DFT results

MoPtGa (Cmmm), +2% uniaxial strain along [100], other dimensions held by DFT (r2SCAN) => DOS near E<sub>F</sub> (about ±0.2 eV) 0.571 states/eV per atom, total energy per atom referenced to zero strain 5.042 meV atom⁻¹, σ<sub>uniaxial</sub> (tensile > 0) 4.945 GPa
Zr<sub>5</sub>C<sub>3</sub>As<sub>2</sub> (R-3m) by DFT (r2SCAN) => Drude plasma frequency in the a direction 4.7 eV, ω<sub>p</sub> (E ∥ c) 1.8 eV
LiCoGe (P4/nmm) by DFT (r2SCAN) => σ<sub>abs</sub>/V for a small spherical nanoparticle in water at λ = 400–700 nm 17 μm²/μm³, σ<sub>abs</sub>/V for a small spherical nanoparticle in water at λ = 700–1350 nm 4.0 μm²/μm³
HfZr<sub>2</sub>Pt<sub>4</sub>Sb<sub>4</sub> (I-42m), CB electrons by HSE06+SOC => absolute Seebeck coefficient S(T = 900 K) at doping level N = 1e+18 cm⁻³ -573 μV K⁻¹, absolute Seebeck coefficient S(T = 900 K) at doping level N = 1e+19 cm⁻³ -384 μV K⁻¹, absolute Seebeck coefficient S(T = 900 K) at doping level N = 1e+20 cm⁻³ -222 μV K⁻¹, absolute Seebeck coefficient S(T = 900 K) at doping level N = 1e+21 cm⁻³ -124 μV K⁻¹
RbNiPO<sub>4</sub> (R-3) by r²SCAN+U => E above hull 0.0 meV atom⁻¹, ρ<sub>calc</sub> 3.97 g/cm³
CrFe<sub>2</sub>AlB<sub>4</sub> (Pmmm) by DFT (r2SCAN) => Drude plasma energy ħΩ_p 2.31 eV, RMS Fermi velocity 2.40 ×10⁵ m/s, figure of merit ρ<sub>0λ</sub> 23.9 ×10⁻¹⁶ Ω m², minimum plasma energy ħω_p 1.84 eV, largest intraband plasma frequency 2.58 eV, electrical resistivity times electron mean free path (ρ·λ) for transport along the best axis 18.8 ×10⁻¹⁶ Ω m²
Sr<sub>2</sub>Ge (P6<sub>3</sub>/mmc) by DFT (r2SCAN) => imaginary part of the interband dielectric function at 0.5 eV 1.7, imaginary part of the interband dielectric function at 0.75 eV 2.1, imaginary part of the interband dielectric function at 1 eV 7.0, imaginary part of the interband dielectric function at 1.25 eV 12, imaginary part of the interband dielectric function at 1.5 eV 13, imaginary part of the interband dielectric function at 2 eV 19
MgSc<sub>2</sub>Au<sub>2</sub> (P4/mbm), (100) face, 7.6 Å thick layer by MS-B86bl => DOS near E<sub>F</sub> (about ±0.2 eV) 0.776 states/eV per atom
Fm-3m SrTe(100)/R-3 TiNb<sub>3</sub>O<sub>6</sub>(11-20) interface by r²SCAN+rVV10 with HSE06 band edges => E<sub>v</sub>(SrTe) - E<sub>v</sub>(TiNb<sub>3</sub>O<sub>6</sub>) 0.649 eV, E<sub>c</sub>(SrTe) - E<sub>c</sub>(TiNb<sub>3</sub>O<sub>6</sub>) 1.50 eV
Cs4In2S5 (P-1) by r²SCAN+rVV10 => C<sub>44</sub> 8.6 GPa, C<sub>55</sub> 6.6 GPa, C<sub>66</sub> 9.0 GPa, C<sub>14</sub> -2.2 GPa, C<sub>15</sub> 5.3 GPa, C<sub>16</sub> 0.9 GPa
WMoSeS<sub>3</sub> (P-6m2) by hybrid DFT (HSE06) => computed smallest direct band-gap energy E<sub>g</sub>,dir 1.25 eV, computed electronic band gap E<sub>g</sub> with SOC included 1.10 eV, computed E<sub>g</sub>^dir (with SOC) 1.12 eV
ordered Rb<sub>0.5</sub>K<sub>0.5</sub>O<sub>3</sub> (C2/m) by DFT (r2SCAN) => b-axis hole effective mass 1.4 m_0, hole effective mass along c 32 m_0
DyPS4 (I41/acd, no. 142), point defect Dy_i by r²SCAN with HSE06 band edges => ZPL energy for electron capture by the +2 charge state 1.63 eV, relaxation energy E<sub>rel</sub> (electron capture, initial charge +2) 1.07 eV, mean energy of the phonons coupled to electron capture by a center of charge +2 8 meV, lower-bound estimate of the Huang–Rhys parameter S for electron trapping in charge state +2 141.8, classical NMP barrier (e⁻ capture, initial charge state +2) 0.07 eV
LaTa<sub>3</sub>O<sub>9</sub> (Pnma), tantalum-site vacancy, at (0, 0, 0), Wyckoff 4a by r²SCAN with HSE06 band edges => unpaired-spin count for q = +3 0.00, unpaired-spin count for q = +2 1, unpaired-spin count for q = +1 0.00, unpaired-spin count for q = 0 1, unpaired-spin count for q = -1 0.00, unpaired-spin count for q = -5 0.00
Ca<sub>5</sub>Ge<sub>3</sub>O<sub>11</sub> (P-1), calcium-site vacancy, site multiplicity 2, Wyckoff letter i, coordinates 0.0, 0.03, 0.24 by r²SCAN with HSE06 band edges => (−/2−) double acceptor level above the valence band 2.01 eV, (−/2−) double acceptor level below the conduction band 3.18 eV
MgSnAsP (I2<sub>1</sub>2<sub>1</sub>2<sub>1</sub>), absolute temperature 600 K by r²SCAN+rVV10 => median mean free path (MFP) of heat-conducting phonons 90 nm, median v<sub>g</sub> (heat carriers) 2.4 km s⁻¹, median τ<sub>ph</sub> (heat carriers) 36 ps
PdAl<sub>2</sub> (Fm-3m) by HSE12s => DOS near E<sub>F</sub> (about ±0.2 eV) 0.329 states/eV per atom, average Fermi velocity 12.42 10⁵ m/s
Na<sub>2</sub>FeSe<sub>2</sub> (Ibam) by DFT (r2SCAN) => computed bandgap energy 1.29 eV
AgIn(SeO3)2 (Pnma) by DFT (r2SCAN) => average QTAIM atomic volume of Ag 20.4 Å3, average QTAIM atomic volume of In 11.5 Å3, average QTAIM atomic volume of Se 15.4 Å3, average QTAIM atomic volume of O 13.9 Å3
Rb<sub>2</sub>Pd<sub>3</sub>Se<sub>4</sub> (Fddd), fluorine at the selenium position by r²SCAN+rVV10 with HSE06 band edges => (+/0) donor level above the valence band 0.71 eV, donor ionization energy (+/0) 0.92 eV, acceptor ionization energy (0/−) 1.28 eV, (0/−) acceptor level below the conduction band 0.35 eV
Nb<sub>6</sub>AgBi (Cmcm) by DFT (r2SCAN) => ρ<sub>calc</sub> 8.95 g/cm³, energy relative to the most stable decomposition products 70 meV atom⁻¹, E<sub>coh</sub> per atom 5.42 eV per atom, density of states at the Fermi level 0.73 per eV per atom
Hf2V (P4/nmm) by optB88-vdW => DOS near E<sub>F</sub> (about ±0.4 eV) 1.258 states/eV per atom
Hf<sub>2</sub>TiAuN (P4/mmm) by DFT (r2SCAN) => maximum integrated spin magnetization within an atomic sphere 0.48 μ_B
Sc<sub>5</sub>HfRu<sub>6</sub> (Immm) by DFT (r2SCAN) (remark: metallic, and in good metals electrons carry most of the heat) => bulk/shear modulus ratio 2.44, longitudinal sound velocity v<sub>L</sub> 5.39 km s⁻¹, shear-wave speed c<sub>s</sub> 2.77 km s⁻¹, Debye velocity 3.11 km s⁻¹, θ<sub>D</sub> 364 K, minimum lattice thermal conductivity 0.94 W/m·K